r²SCAN run on aluminium (space group Im-3m) finished: colour CIELAB (L*) = 98, colour CIELAB (a*) = 0.00, colour CIELAB (b*) = 0.00, colour CIELAB (C*) = 0.00
r²SCAN run on Fe1 Ir3 Ru1 (space group C2/m) finished: states at the Fermi level = 0.79 per eV per atom
r²SCAN run on In4Se3 (space group Pnma) finished: density = 5.19 g/cm³, cohesive energy = 2.99 eV/atom
LDA run on Re1 Te4 W1 (space group P-3m1) finished: net moment = 0.00 μB per atom
r²SCAN with spin–orbit coupling run on Hf2 Se6 Zr1 (space group C2/m) (remark: The undoped crystal's own electrons and holes change the coefficient by 10 μV/K or more up to 10¹⁸ per cm³ at 600 K and up to 10¹⁹ at 900 K, and the second set's often at heavier doping and lower temperature too. Those values hang on the gap, and on giving electrons and holes the same relaxation time. r2SCAN usually makes a gap too narrow. HSE06 gives these bands a gap of 0.77 eV) finished: undoped conductivity over relaxation time (best conducting, 300 K) = 0.00046 ×10¹⁸ per Ω m s, undoped conductivity over relaxation time (best conducting, 600 K) = 0.12 ×10¹⁸ per Ω m s, undoped conductivity over relaxation time (best conducting, 900 K) = 0.99 ×10¹⁸ per Ω m s, undoped conductivity over relaxation time (second, 300 K) = 0.00040 ×10¹⁸ per Ω m s, undoped conductivity over relaxation time (second, 600 K) = 0.11 ×10¹⁸ per Ω m s, undoped conductivity over relaxation time (second, 900 K) = 0.89 ×10¹⁸ per Ω m s
vdW-DF3-opt1 run on Mo1 Nb1 S8 W2 (space group Imm2) finished: density of states within about 0.4 eV of the Fermi level = 0.295 states/eV per atom
r²SCAN run on Au2 Y2 Zn15 (space group R-3m) finished: states at Fermi level with spin-orbit coupling = 0.32 per eV per atom
r²SCAN run on Sc7P3 (space group P63mc), (10-11) surface, ending in 2 Sc over ScP and, on the other side, ending in Sc over 2 P finished: mean surface energy = 1.35 J/m², mean tensile surface stress averaged over directions = 0.9 N/m
r²SCAN with spin–orbit coupling run on Cl7 Ge2 Rb3 (space group I4/mmm) finished: r2SCAN gap with the coupling = 1.22 eV
MACE-MPA-0 (machine-learned potential) run on Ir5Zn3 (space group Cmmm) finished: lowest optical phonon at the zone centre (negative if imaginary) = 37.88 cm⁻¹
r²SCAN+rVV10 run on magnesium silicon nitride (010) with a platinum (111) overlayer (remark: this method failed its lab check) finished: work of separation = 2.25 J/m², work of adhesion (at most twice the metal's surface energy) = 2.25 J/m², contact angle = 86 degrees
r²SCAN run on Al2 Ca1 Ge2 O8 (space group P-3), 300 K finished: lattice thermal conductivity within one 100 nm grain (a) = 4.6 W/(m K), lattice thermal conductivity within one 100 nm grain (b) = 4.6 W/(m K), lattice thermal conductivity within one 100 nm grain (c) = 3.3 W/(m K)